Calculated properties

Crystal & Symmetry & Functional & Result \\
\hline
Pd2RhSrB & P4/mmm, no. 123 & DFT-r2SCAN & palladium electric field gradient (Vzz) -6.39 ×10²¹ V/m²; asymmetry parameter of the electric field gradient at Pd 0.58; abs(CQ) for Pd 102 MHz; max. NQR freq. (Pd) 28.9 MHz; boron electric field gradient (Vzz) -0.38 ×10²¹ V/m²; asymmetry parameter of the electric field gradient at B 0.00 \\
Ba2As & I4/mmm, no. 139 & r²SCAN+rVV10 & arsenic electric field gradient (Vzz) -3.31 ×10²¹ V/m²; asymmetry parameter of the electric field gradient at As 0.00; abs(CQ) for As 24.9 MHz; max. NQR freq. (As) 12.4 MHz \\